| compound | symmetry | functional | result |
|---|---|---|---|
| D022 VNi3 | I4/mmm, no. 139 | MACE-MPA-0 (a learned potential that was trained on PBE), at its own relaxed structure and not DFT's | volume of the conventional unit cell (Z = 2) 90.64 Å³; volume per atom 11.33 Å³ |
| hcp aluminum | P63/mmc, no. 194 | GGA-PBEsol | volume of the conventional unit cell 32.74 Å³; number of atoms in the cell 2; volume per atom 16.37 Å³ |